Simulation summary

Crystal & Symmetry & Functional & Remark & Result \\
\hline
CaO & P63/mmc & DFT (r2SCAN) & - & unit cell volume (Z = 2) 65.48 Å³ \\
GdFe3Be2 & P6/mmm, #191 & DFT (r2SCAN) & - & unit cell volume 79.98 Å³; number of formula units Z 1 \\
Ba2NaO3 & Immm, #71 & vdW-DF3-opt2 & - & unit cell volume (Z = 2) 223.6 Å³; volume per atom 18.63 Å³ \\
ZnIn2SnAs4 & I-42m, #121 & PET-OMat-S (machine-learned potential) & - & unit cell volume 448.2 Å³; number of formula units Z 2 \\
SmCuS2 & P3m1, #156 & hybrid DFT (HSE06) & - & unit cell volume 86.08 Å³; number of formula units Z 1 \\
MgHf3C2N2 & R-3m, #166 & DFT (r2SCAN) & - & unit cell volume (hexagonal axes, 24 atoms) 285.4 Å³ \\
ordered Zn0.25Cd0.75Se & P-43m, #215 & DFT (LDA) & - & unit cell volume (8 atoms) 204.9 Å³; volume per atom 25.61 Å³ \\
MgRuO4 & I41/a, #88 & DFT-PBEsol & doubtful & unit cell volume 252.0 Å³; number of formula units Z 4 \\
ordered Ba0.5Sr0.5PbO3 & Pmn21, #31 & DFT (r2SCAN) & - & unit cell volume (20 atoms) 306.2 Å³ \\
NaTlAl2(CN2)4 & P21212, #18 & DFT (r2SCAN) & - & unit cell volume (Z = 4) 762.9 Å³ \\
CuAu12Zn7 & R-3, #148 & DFT (r2SCAN) & - & unit cell volume (hexagonal axes) 1004 Å³; number of atoms in the cell 60; volume per atom 16.73 Å³ \\
Ta2Nb2AsN3 & Pmm2 & MACE-MPA-0 (machine-learned potential) & doubtful: it relaxed to a cell whose proportions differ from the given one's by over 8% & unit cell volume 101.7 Å³; number of atoms in the cell 8 \\